First-principles data

formula; symmetry; system; functional; result
PdCu2; C2/m; at 2 GPa; DFT (r2SCAN); softest optical mode frequency at q = 0 (negative if unstable) 108.8 cm⁻¹
tetragonal Ga4CO4; I-4; +1.5% uniaxial strain along [110], other dimensions held; DFT-PBEsol; "softest optical mode frequency at q = 0 (negative if unstable) 150.5 cm⁻¹; relative permittivity εr (electronic contribution, averaged over directions) 4.494; directionally averaged long-wavelength refractive index 2.120"
tetragonal Sr10MgCd; I4/mmm; -; DFT-PBEsol; softest optical mode frequency at q = 0 (negative if unstable) 36.96 cm⁻¹
tetragonal HfZr4Au; P4/mmm; -; hybrid DFT (HSE06); softest optical mode frequency at q = 0 (negative if unstable) 58.04 cm⁻¹
L10 NiFe; P4/mmm; +2.4% shear strain between [001] and [100]; DFT (LDA); softest optical mode frequency at q = 0 (negative if unstable) 212.0 cm⁻¹
monoclinic BaPbHgO2Br2; Cm; -; DFT-PBEsol; "softest optical mode frequency at q = 0 (negative if unstable) 49.02 cm⁻¹; relative permittivity εr (electronic contribution, averaged over directions) 4.940; directionally averaged long-wavelength refractive index 2.223"
CoSn2; I4/mcm; +1.2% uniaxial strain along [100]; hybrid DFT (HSE06); softest optical mode frequency at q = 0 (negative if unstable) 100.2 cm⁻¹
In6WO12; R-3; -; DFT (r2SCAN); softest optical mode frequency at q = 0 (negative if unstable) 92.97 cm⁻¹